DFT results

With DFT-r2SCAN, we obtain for Hf2CuGe2 (space group C2/m) a modulus of elasticity in shear of 78.9 GPa, a tensile modulus of 201 GPa, a transverse contraction ratio of 0.27, a mass density of 11.2 g/cm3, a bulk modulus B of 149 GPa and a universal elastic anisotropy (AU) of 0.36.
Calculations on V7Al (space group #166) with DFT-r2SCAN yield a modulus of elasticity in shear of 52.8 GPa, a tensile modulus of 139 GPa, a transverse contraction ratio of 0.32, a mass density of 5.84 g/cm3, a bulk modulus B of 125 GPa and a universal elastic anisotropy (AU) of 0.05.
Calculations on Nb4Fe3Ge (space group #229) with DFT-r2SCAN yield a modulus of elasticity in shear of 31 GPa and a tensile modulus of 88 GPa.
With DFT-r2SCAN, we obtain for Cu2AsS4 (space group #121) a modulus of elasticity in shear of 17.8 GPa, a tensile modulus of 47.1 GPa, a transverse contraction ratio of 0.32, a mass density of 3.92 g/cm3, a bulk modulus B of 41.1 GPa and a universal elastic anisotropy (AU) of 1.8.
Calculations on Sr12Ag6Al (space group #204) with DFT-r2SCAN yield a modulus of elasticity in shear of 9.5 GPa, a tensile modulus of 24.7 GPa, a transverse contraction ratio of 0.30, a mass density of 4.06 g/cm3, a bulk modulus B of 20.4 GPa and a universal elastic anisotropy (AU) of 0.02.
With DFT-r2SCAN, we obtain for Mg2NiIr (space group #225) a modulus of elasticity in shear of 63.7 GPa, a tensile modulus of 164 GPa, a transverse contraction ratio of 0.29, a mass density of 8.75 g/cm3, a bulk modulus B of 128 GPa and a universal elastic anisotropy (AU) of 1.3.
Calculations on Ti3Si2 (space group #127) with DFT-r2SCAN yield a modulus of elasticity in shear of 112 GPa, a tensile modulus of 270 GPa, a transverse contraction ratio of 0.21, a mass density of 4.38 g/cm3, a bulk modulus B of 151 GPa and a universal elastic anisotropy (AU) of 0.40.
Calculations on Gd2SiO4(CO3) (space group #2) with DFT-r2SCAN yield a modulus of elasticity in shear of 57.3 GPa, a tensile modulus of 149 GPa, a transverse contraction ratio of 0.30, a mass density of 5.98 g/cm3, a bulk modulus B of 119 GPa and a universal elastic anisotropy (AU) of 1.0.
With r²SCAN+U, we obtain for PbCo2(HPO3)3 (space group #8) a modulus of elasticity in shear of 33.3 GPa, a tensile modulus of 87.7 GPa, a transverse contraction ratio of 0.31, a mass density of 4.50 g/cm3, a bulk modulus B of 69.0 GPa and a universal elastic anisotropy (AU) of 2.3.
Calculations on PdCr2F8 (space group P-1) with r²SCAN+U yield a modulus of elasticity in shear of 29 GPa and a tensile modulus of 67 GPa.
Calculations on Sc5Sn3Se (space group P63/mcm) with DFT-r2SCAN yield a modulus of elasticity in shear of 56.5 GPa, a tensile modulus of 137 GPa, a transverse contraction ratio of 0.21, a mass density of 5.44 g/cm3 and a bulk modulus B of 78.1 GPa.
Calculations on La2PdPt3Ge4 (space group #115) with DFT-r2SCAN yield a modulus of elasticity in shear of 43.6 GPa, a tensile modulus of 118 GPa, a transverse contraction ratio of 0.35, a mass density of 10.8 g/cm3, a bulk modulus B of 133 GPa and a universal elastic anisotropy (AU) of 0.56.
With DFT-r2SCAN, we obtain for Ba2ZnTeO6 (space group #225) a modulus of elasticity in shear of 60 GPa and a tensile modulus of 156 GPa.
With DFT-r2SCAN, we obtain for Ba8CuGa2 (space group C2/m) a modulus of elasticity in shear of 8.2 GPa, a tensile modulus of 20.4 GPa, a transverse contraction ratio of 0.24, a mass density of 4.53 g/cm3, a bulk modulus B of 13.1 GPa and a universal elastic anisotropy (AU) of 0.65.
With DFT-r2SCAN, we obtain for V8MoRu2 (space group C2/m) a modulus of elasticity in shear of 89.0 GPa, a tensile modulus of 237 GPa, a transverse contraction ratio of 0.33, a mass density of 7.96 g/cm3, a bulk modulus B of 234 GPa and a universal elastic anisotropy (AU) of 0.58.
Calculations on NiPt3O8 (space group #166) with r²SCAN+rVV10 yield a modulus of elasticity in shear of 50.8 GPa, a tensile modulus of 128 GPa, a transverse contraction ratio of 0.26, a mass density of 9.43 g/cm3, a bulk modulus B of 55.2 GPa and a universal elastic anisotropy (AU) of 9.1.